{"formula": "orthorhombic strontium orthogermanate(010) slab", "sg": "Fddd", "case": "5.2 Å thick film", "xc": "HISS", "calculated Eg^dir [eV]": 5.087}
{"formula": "monoclinic Lu₇InO₁₂", "sg": "Pm", "case": "lattice parameters set to Sc₇InO₁₂ values", "xc": "HSE06 hybrid DFT", "calculated Eg^dir [eV]": 4.525}
{"formula": "orthorhombic rubidium bisulfide", "sg": "Cmcm", "case": "under biaxial strain of +2% in the (001) plane, other dimensions fixed", "xc": "HSE06 hybrid DFT", "calculated Eg^dir [eV]": 4.137}
{"formula": "α-anhydrous cadmium sulfate", "sg": "Pmn2₁", "xc": "HSE06 hybrid DFT", "calculated Eg^dir [eV]": 5.526}
{"formula": "tetragonal K₂PbBr₆", "sg": "I4/m", "xc": "PBEsol+D3", "calculated Eg^dir [eV]": 0.582}
{"formula": "tetragonal LaAgOSe", "sg": "P4/nmm", "case": "-2% uniaxial deformation along [001]", "xc": "HSE06 hybrid DFT", "calculated Eg^dir [eV]": 2.172, "ΔE vs. the undeformed cell [meV/atom]": 1.597, "longitudinal stress in uniaxial tension (+) or compression (−) [GPa]": -1.257}
{"formula": "Hg2Mg4SeTe5", "sg": "P3m1", "case": "-1.6% uniaxial strain along [11-20]", "xc": "evGW@r2SCAN", "calculated Eg^dir [eV]": 0.812}
{"formula": "Ca2LaNbO6", "sg": "R3", "xc": "r2SCANh", "calculated Eg^dir [eV]": 5.167}